1. Sr3SnSe2S2 (P3_1): r²SCAN+rVV10 hydrogenic donor ionization energy ED 40.5 meV, aB* of a hydrogen-like donor 12.1 Å, static relative permittivity εr screening a point charge 14.3
2. kesterite Ag2ZnGeS4: r²SCAN hydrogenic donor ionization energy ED 32.0 meV, aB* of a hydrogen-like donor 24.4 Å, static relative permittivity εr screening a point charge 9.2